{"compound": "triclinic hafnium zirconium oxide (Hf7ZrO16)", "space_group": "#2", "method": "r²SCAN", "root-mean-square displacement of oxygen atoms along a at 298 K [angstrom]": 0.067, "u_rms(O) along b at 298 K [angstrom]": 0.067, "√⟨u_c²⟩ of O at 298 K [angstrom]": 0.074}
{"compound": "CoIn2SnO6", "space_group": "R3", "method": "r2SCAN+U", "√⟨u_c²⟩ of O at 298 K [angstrom]": 0.080, "root mean square atomic displacement (O, ⊥ c, 298 K) [angstrom]": 0.072}
{"compound": "hexagonal silver gold aluminum oxide (AgAuAl2O4)", "space_group": "#187", "method": "r²SCAN", "√⟨u_c²⟩ of O at 298 K [angstrom]": 0.064, "root mean square atomic displacement (O, ⊥ c, 298 K) [angstrom]": 0.066}
{"compound": "orthorhombic yttrium silver selenide (YAgSe2)", "space_group": "#19", "method": "r²SCAN", "root-mean-square displacement of silver atoms along a at 298 K [angstrom]": 0.219, "u_rms(Ag) along b at 298 K [angstrom]": 0.136, "√⟨u_c²⟩ of Ag at 298 K [angstrom]": 0.143, "root-mean-square displacement of yttrium atoms along a at 298 K [angstrom]": 0.098, "u_rms(Y) along b at 298 K [angstrom]": 0.108, "√⟨u_c²⟩ of Y at 298 K [angstrom]": 0.100}
{"compound": "monoclinic Li3Gd(BO3)2", "space_group": "#14", "method": "r²SCAN", "root-mean-square displacement of lithium atoms along a at 298 K [angstrom]": 0.107, "u_rms(Li) along b at 298 K [angstrom]": 0.107, "√⟨u_c²⟩ of Li at 298 K [angstrom]": 0.110, "root-mean-square displacement of gadolinium atoms along a at 298 K [angstrom]": 0.068, "u_rms(Gd) along b at 298 K [angstrom]": 0.077, "√⟨u_c²⟩ of Gd at 298 K [angstrom]": 0.065}
{"compound": "zabuyelite (dilithium carbonate)", "space_group": "#15", "method": "r²SCAN", "root-mean-square displacement of oxygen atoms along a at 298 K [angstrom]": 0.099, "u_rms(O) along b at 298 K [angstrom]": 0.093, "√⟨u_c²⟩ of O at 298 K [angstrom]": 0.144}
{"compound": "K2SrZn2O4", "space_group": "C2/m", "method": "r²SCAN", "root-mean-square displacement of potassium atoms along a at 298 K [angstrom]": 0.110, "u_rms(K) along b at 298 K [angstrom]": 0.118, "√⟨u_c²⟩ of K at 298 K [angstrom]": 0.126, "root-mean-square displacement of strontium atoms along a at 298 K [angstrom]": 0.100, "u_rms(Sr) along b at 298 K [angstrom]": 0.075, "√⟨u_c²⟩ of Sr at 298 K [angstrom]": 0.088}
{"compound": "Ni2ScSbO6", "space_group": "R3", "method": "r2SCAN+U", "√⟨u_c²⟩ of O at 298 K [angstrom]": 0.072, "root mean square atomic displacement (O, ⊥ c, 298 K) [angstrom]": 0.068}
{"compound": "rhombohedral Zn3GaB6PO12", "space_group": "#160", "method": "r²SCAN", "√⟨u_c²⟩ of P at 298 K [angstrom]": 0.067, "root mean square atomic displacement (P, ⊥ c, 298 K) [angstrom]": 0.073, "√⟨u_c²⟩ of O at 298 K [angstrom]": 0.066, "root mean square atomic displacement (O, ⊥ c, 298 K) [angstrom]": 0.066}
{"compound": "orthorhombic strontium actinium aluminum oxide (SrAcAl3O7)", "space_group": "#35", "method": "r²SCAN", "root-mean-square displacement of actinium atoms along a at 298 K [angstrom]": 0.082, "u_rms(Ac) along b at 298 K [angstrom]": 0.062, "√⟨u_c²⟩ of Ac at 298 K [angstrom]": 0.071, "root-mean-square displacement of oxygen atoms along a at 298 K [angstrom]": 0.090, "u_rms(O) along b at 298 K [angstrom]": 0.089, "√⟨u_c²⟩ of O at 298 K [angstrom]": 0.081}
{"compound": "monoclinic K3BAs2", "space_group": "#15", "method": "r2SCAN+rVV10", "root-mean-square displacement of arsenic atoms along a at 298 K [angstrom]": 0.146, "u_rms(As) along b at 298 K [angstrom]": 0.174, "√⟨u_c²⟩ of As at 298 K [angstrom]": 0.142}
{"compound": "triclinic thallium bismuth chloride (TlBi2Cl7)", "space_group": "#2", "method": "r2SCAN+rVV10", "root-mean-square displacement of chlorine atoms along a at 298 K [angstrom]": 0.184, "u_rms(Cl) along b at 298 K [angstrom]": 0.177, "√⟨u_c²⟩ of Cl at 298 K [angstrom]": 0.181}
{"compound": "paracelsian (barium aluminum silicate)", "method": "r²SCAN", "root-mean-square displacement of silicon atoms along a at 298 K [angstrom]": 0.073, "u_rms(Si) along b at 298 K [angstrom]": 0.070, "√⟨u_c²⟩ of Si at 298 K [angstrom]": 0.075, "root-mean-square displacement of oxygen atoms along a at 298 K [angstrom]": 0.098, "u_rms(O) along b at 298 K [angstrom]": 0.097, "√⟨u_c²⟩ of O at 298 K [angstrom]": 0.099}
{"compound": "double half-Heusler Ti2Ni2InSb", "method": "r²SCAN", "√⟨u_c²⟩ of Sb at 298 K [angstrom]": 0.066, "root mean square atomic displacement (Sb, ⊥ c, 298 K) [angstrom]": 0.065}
{"compound": "orthorhombic zirconium disilicide", "space_group": "#62", "method": "r²SCAN", "root-mean-square displacement of zirconium atoms along a at 298 K [angstrom]": 0.064, "u_rms(Zr) along b at 298 K [angstrom]": 0.057, "√⟨u_c²⟩ of Zr at 298 K [angstrom]": 0.056, "root-mean-square displacement of silicon atoms along a at 298 K [angstrom]": 0.076, "u_rms(Si) along b at 298 K [angstrom]": 0.068, "√⟨u_c²⟩ of Si at 298 K [angstrom]": 0.071}
{"compound": "rhombohedral strontium silver bismuth oxide (Sr3AgBiO6)", "space_group": "#167", "method": "r²SCAN", "√⟨u_c²⟩ of Ag at 298 K [angstrom]": 0.073, "root mean square atomic displacement (Ag, ⊥ c, 298 K) [angstrom]": 0.174, "√⟨u_c²⟩ of Sr at 298 K [angstrom]": 0.085, "root mean square atomic displacement (Sr, ⊥ c, 298 K) [angstrom]": 0.089, "√⟨u_c²⟩ of Bi at 298 K [angstrom]": 0.063, "root mean square atomic displacement (Bi, ⊥ c, 298 K) [angstrom]": 0.067}
{"compound": "orthorhombic manganese vanadium fluoride (MnVF4)", "space_group": "#65", "method": "r2SCAN+U", "root-mean-square displacement of fluorine atoms along a at 298 K [angstrom]": 0.123, "u_rms(F) along b at 298 K [angstrom]": 0.121, "√⟨u_c²⟩ of F at 298 K [angstrom]": 0.096}
{"compound": "tetragonal francium calcium hydride (Fr2CaH4)", "space_group": "#139", "method": "r²SCAN", "√⟨u_c²⟩ of Fr at 298 K [angstrom]": 0.155, "root mean square atomic displacement (Fr, ⊥ c, 298 K) [angstrom]": 0.156, "√⟨u_c²⟩ of Ca at 298 K [angstrom]": 0.133, "root mean square atomic displacement (Ca, ⊥ c, 298 K) [angstrom]": 0.120, "√⟨u_c²⟩ of H at 298 K [angstrom]": 0.202, "root mean square atomic displacement (H, ⊥ c, 298 K) [angstrom]": 0.203}
{"compound": "tetragonal thallium selenide iodide", "space_group": "#128", "method": "r2SCAN+rVV10", "√⟨u_c²⟩ of Tl at 298 K [angstrom]": 0.170, "root mean square atomic displacement (Tl, ⊥ c, 298 K) [angstrom]": 0.185, "√⟨u_c²⟩ of Se at 298 K [angstrom]": 0.132, "root mean square atomic displacement (Se, ⊥ c, 298 K) [angstrom]": 0.141, "√⟨u_c²⟩ of I at 298 K [angstrom]": 0.187, "root mean square atomic displacement (I, ⊥ c, 298 K) [angstrom]": 0.171}
{"compound": "rhombohedral Tl6TeO12", "space_group": "#148", "method": "r²SCAN", "√⟨u_c²⟩ of Tl at 298 K [angstrom]": 0.081, "root mean square atomic displacement (Tl, ⊥ c, 298 K) [angstrom]": 0.081, "√⟨u_c²⟩ of Te at 298 K [angstrom]": 0.067, "root mean square atomic displacement (Te, ⊥ c, 298 K) [angstrom]": 0.063, "√⟨u_c²⟩ of O at 298 K [angstrom]": 0.089, "root mean square atomic displacement (O, ⊥ c, 298 K) [angstrom]": 0.093}
{"compound": "tetragonal Cu2BeSiSe4", "space_group": "#121", "method": "r²SCAN", "√⟨u_c²⟩ of Se at 298 K [angstrom]": 0.087, "root mean square atomic displacement (Se, ⊥ c, 298 K) [angstrom]": 0.089}
{"compound": "Sc4Zr3O12", "space_group": "P-1", "method": "r²SCAN", "root-mean-square displacement of scandium atoms along a at 298 K [angstrom]": 0.070, "u_rms(Sc) along b at 298 K [angstrom]": 0.075, "√⟨u_c²⟩ of Sc at 298 K [angstrom]": 0.071, "root-mean-square displacement of zirconium atoms along a at 298 K [angstrom]": 0.066, "u_rms(Zr) along b at 298 K [angstrom]": 0.060, "√⟨u_c²⟩ of Zr at 298 K [angstrom]": 0.064}
{"compound": "triclinic lanthanum copper manganese sulfide (La4Cu6MnS10)", "space_group": "#2", "method": "r²SCAN", "root-mean-square displacement of manganese atoms along a at 298 K [angstrom]": 0.162, "u_rms(Mn) along b at 298 K [angstrom]": 0.137, "√⟨u_c²⟩ of Mn at 298 K [angstrom]": 0.109, "root-mean-square displacement of sulfur atoms along a at 298 K [angstrom]": 0.094, "u_rms(S) along b at 298 K [angstrom]": 0.088, "√⟨u_c²⟩ of S at 298 K [angstrom]": 0.088}
{"compound": "rhombohedral manganese indium tantalum oxide (Mn2InTaO6)", "space_group": "#146", "method": "r2SCAN+U", "√⟨u_c²⟩ of Mn at 298 K [angstrom]": 0.092, "root mean square atomic displacement (Mn, ⊥ c, 298 K) [angstrom]": 0.078, "√⟨u_c²⟩ of In at 298 K [angstrom]": 0.068, "root mean square atomic displacement (In, ⊥ c, 298 K) [angstrom]": 0.063, "√⟨u_c²⟩ of Ta at 298 K [angstrom]": 0.061, "root mean square atomic displacement (Ta, ⊥ c, 298 K) [angstrom]": 0.059}